Calculated properties

Within DFT-r2SCAN, the Sc-Fe-Ga compound ScFe6Ga6 (space group Immm, #71) is found to have an elongation of the equilibrium crystal habit of 1.017, a flatness of the minimum-surface-energy crystal shape of 1, a proportion of the equilibrium particle surface occupied by the dominant facet type of 22 %, an area-weighted mean surface energy from the Wulff construction of 1.79 J/m^2, a 5 nm particle formation energy of -0.080 eV/atom and a sphericity of the equilibrium crystal shape of 0.95.

Within r2SCAN+rVV10, TlZr4Te5 (space group P3m1) is found to have an elongation of the equilibrium crystal habit of 1, a flatness of the minimum-surface-energy crystal shape of 2.24, a proportion of the equilibrium particle surface occupied by the dominant facet type of 53 %, an area-weighted mean surface energy from the Wulff construction of 0.67 J/m^2, a 5 nm particle formation energy of -0.792 eV/atom and a sphericity of the equilibrium crystal shape of 0.81.